Simulation summary

Q: What does DFT-r2SCAN give for Sc3HgO [Pm-3m]?
A: The colour CIELAB (L*) is 82, the colour CIELAB (a*) is -3, the colour CIELAB (b*) is 8 and the colour CIELAB (C*) is 8.

Task: estimate the DFT-HSE06 result for the (100) surface of CsSeCN [Pnma] (Se termination above CsC, from the bulk band edges).
Answer: surface ionization energy 5.95 eV

Q: What does DFT-r2SCAN give for Nd2Zn17 [R-3m]?
A: The bulk modulus is 92 GPa.

Experimentally, Mn3Si (Fm-3m) has a formation enthalpy of -137 kJ/mol (298 K).
Q: What does DFT-r2SCAN give for Mn3Si [I4mm]?
A: The formation energy is -0.22 eV per atom.

Task: estimate the DFT-r2SCAN result for Sr3Pd2Ge4 [C2/m].
Answer: colour CIELAB (L*) 72, colour CIELAB (a*) -4, colour CIELAB (b*) 2 and colour CIELAB (C*) 5

Task: estimate the DFT-r2SCAN result for SrTa2Nb2O6 [P4/mmm].
Answer: unscreened plasma energy of free electrons 3.36 eV, least unscreened plasma energy over polarisations 3.10 eV, lowest plasmon 13.56 eV, sunlight absorbed by an opaque piece 61 %, daylight through a 10 nm film 35 % and width of hyperbolic range 0.00 eV

Task: estimate the DFT-r2SCAN result for Mn2TaGe [I4/mmm].
Answer: permittivity at 633 nm (ε1) -0.69 and permittivity at 633 nm (ε2) 27

Task: estimate the DFT-HSE06 result for the (001) surface of Ti2Pt2GaSb [I-42d] (ending in 2 Pt over Ti2GaSb, from the bulk band edges).
Answer: surface electron affinity 3.78 eV

Q: What does DFT-PBEsol give for MnAg3Se4 [I-42m] (no spin)?
A: The density of states within about 0.4 eV of the Fermi level is 0.659 states/eV per atom and the energy relative to the ferromagnetic start is 346.8 meV per Mn atom.

Q: What does r²SCAN+U give for LiCo(CO3)(PO4) [P21]?
A: The distance to the next valence band of its spin is 0.06 eV.

Q: What does DFT-PBEsol give for CaMg3H4N4 [P2]?
A: The volume is 10.4 Å³ per atom.

Task: estimate the DFT-r2SCAN result for Rb2KSbF6 [R3].
Answer: quadrupole coupling size (Sb) 247 MHz and highest NQR line (Sb) 74.1 MHz

Task: estimate the DFT-r2SCAN result for Cu2NiSe2 [Ibam].
Answer: formation energy -0.15 eV per atom

Q: What does DFT-r2SCAN give for ZrGa2 [Cmmm]?
A: The rms displacement along one axis at 0 K (Zr) is 0.035 Å and the rms displacement along one axis at 0 K (Ga) is 0.043 Å.

Task: estimate the DFT-r2SCAN result for Fe4NiPd3 [C2/m].
Answer: states at the Fermi level 0.67 per eV per atom

Task: estimate the HISS+SOC result for K2Li4PSb [Pmm2].
Answer: calculated smallest direct gap 1.556 eV, hole mass (harmonic mean over directions) 0.420 m_e, shear modulus (Hill average) 12.85 GPa, Young's modulus (Hill average) 31.95 GPa, Poisson's ratio (Hill average) 0.243 and longitudinal speed of sound in a polycrystal 4.162 km/s

Q: What does DFT-r2SCAN give for Sr3Al3N5 [P-1] (for T = 300 K)?
A: The median free path (heat carriers) is 95 nm, the median speed (heat carriers) is 3.5 km/s and the median lifetime (heat carriers) is 24 ps.

Q: What does optB88-vdW give for ZrTiSe2Te2 [P3m1] (remark: doubtful: it includes the strain energy of another functional's geometry)?
A: The formation energy is -1.10 eV per atom.

Q: What does DFT-r2SCAN give for TiNbZn [C2/m]?
A: The quadrupole coupling size (Nb) is 21.6 MHz, the highest NQR line (Nb) is 3.42 MHz, the field gradient Vzz (Zn) is -5.56 ×10²¹ V/m², the field gradient's asymmetry (Zn) is 0.02, the quadrupole coupling size (Zn) is 16.4 MHz and the highest NQR line (Zn) is 4.92 MHz.

Task: estimate the DFT-r2SCAN result for Mg2Co2P [P4/mbm].
Answer: Neel temperature 586 K, mean field temperature 960 K, Curie Weiss temperature 773 K, magnon bandwidth 819 meV and fastest magnon speed 43 km/s

Task: estimate the DFT-r2SCAN result for monazite-type SrSeO4.
Answer: bulk modulus 61 GPa

Task: estimate the DFT-PBEsol result for Mn2FeCoNi8 [Fmmm] (remark: not the ground state).
Answer: volume 10.5 Å³ per atom

Q: What does r²SCAN shifted to the HSE06 gap give for NdZnB5O10 [P21/c]?
A: The refractive index at long wavelengths is 1.74, the electronic permittivity is 3.04, the refractive index at 589 nm is 1.76, the birefringence at long wavelengths is 0.034, the birefringence at 589 nm is 0.035 and the Abbe number is 75.

Task: estimate the DFT-r2SCAN result for IrPtGe6S2 [P-1].
Answer: field gradient Vzz (S) -4.90 ×10²¹ V/m², field gradient's asymmetry (S) 0.24, quadrupole coupling size (S) 8.22 MHz and highest NQR line (S) 4.15 MHz